{"compound": "In₃PdSr₃", "space_group": "C2/m", "method": "DFT (r2SCAN)", "calculated band gap [eV]": 0.00}
{"compound": "SrGaH5", "space_group": "Pnma", "method": "hybrid DFT (HSE06)", "calculated band gap [eV]": 4.60}
{"compound": "Al₂InN₄Sc", "space_group": "P3m1", "system": "in the InGaAl₂N₄ lattice", "method": "HSE03", "calculated band gap [eV]": 2.61}
{"compound": "AlCuMn₄Se₈", "space_group": "F4̄3m", "method": "DFT (r2SCAN)", "calculated band gap [eV]": 0.00}
{"compound": "MnPdPtO6", "space_group": "P-31m", "method": "revPBE0", "remark": "not the ground state", "calculated band gap [eV]": 3.02}
{"compound": "La4Ti9Si4O30", "space_group": "C2/m", "method": "r2SCAN+U", "calculated band gap [eV]": 0.00}
{"compound": "Cs2MnAlS4", "space_group": "Fddd", "method": "r2SCAN+rVV10", "calculated band gap [eV]": 0.47}
{"compound": "Nb₇W", "space_group": "I4/mmm", "method": "hybrid DFT (HSE06)", "calculated band gap [eV]": 0.00}
{"compound": "CFO₂Rb", "space_group": "Pnma", "method": "hybrid DFT (HSE06)", "calculated band gap [eV]": 7.12}
{"compound": "Hf4Se5Te3", "space_group": "Pm", "system": "sheet, 2 layers", "method": "HSE06+D3(BJ)", "calculated band gap [eV]": 0.45}
{"compound": "Ca₃N₃Rh", "space_group": "Cmcm", "method": "hybrid DFT (HSE06)", "calculated band gap [eV]": 0.67}
{"compound": "CoMnSe2", "space_group": "P-4m2", "method": "hybrid DFT (HSE06)", "calculated band gap [eV]": 1.20}
{"compound": "C₃₈H₈F₂₀Mo₂N₂O₈", "space_group": "P1̄", "method": "r2SCAN+rVV10", "calculated band gap [eV]": 1.35}
{"compound": "Cr₂LaMo₂O₁₂Sr₃", "space_group": "Pm", "method": "hybrid DFT (HSE06)", "calculated band gap [eV]": 0.67}
{"compound": "CaThCl6", "space_group": "R-3", "method": "hybrid DFT (HSE06)", "calculated band gap [eV]": 6.39}
{"compound": "SnZrBr6", "space_group": "R-3", "system": "(11-20) surface, 13.6 Å film", "method": "r2SCAN+D3(BJ)-ATM", "remark": "doubtful: the cells may differ in a second way, such as a distortion that only some of them made, so their differences needn't come from the stated change", "calculated band gap [eV]": 2.69}
{"compound": "Pd14AgSn", "space_group": "P4/mmm", "method": "DFT (r2SCAN)", "calculated band gap [eV]": 0.00}
{"compound": "C₁₀H₆AgNO₂", "space_group": "C2/c", "method": "hybrid DFT (HSE06)", "calculated band gap [eV]": 2.98}
{"compound": "Mo2CoRh5", "space_group": "Amm2", "method": "DFT (r2SCAN)", "calculated band gap [eV]": 0.00}
{"compound": "AlGePt₂Sr", "space_group": "I4̄m2", "method": "HSE03", "calculated band gap [eV]": 0.00}
{"compound": "SnTeY₂", "space_group": "R3̄m", "method": "r2SCAN+rVV10", "calculated band gap [eV]": 0.00}
{"compound": "zinc blödite (Na₂Zn(SO₄)₂·4H₂O)", "method": "DFT (r2SCAN)", "calculated band gap [eV]": 5.63}
{"compound": "C₁₂H₁₂Br₄O₂", "space_group": "C2/c", "method": "hybrid DFT (HSE06)", "calculated band gap [eV]": 4.37}
{"compound": "BeMg₄O₂₅Si₁₀", "space_group": "P2/c", "method": "DD-r2SCANH", "calculated band gap [eV]": 9.57}